DFT results

Q: What does PBE give for Ta5W2B12 (tantalum tungsten boride) (Immm)?
A: The volume of the conventional unit cell (Z = 2) is 360.2 Å³.

Task: estimate the PBEsol result for BeZn5Te6 (beryllium zinc telluride) (P3m1).
Answer: volume of the unit cell (Z = 1) 323.3 Å³

Task: estimate the vdW-DF-cx result for Th2S3 (Pnma).
Answer: conventional cell volume 453.4 Å³ and number of atoms in the cell 20

Q: What does r²SCAN give for intermetallic Y3RhZn2 (P4/mmm)?
A: The unit cell volume (6 atoms) is 130.3 Å³.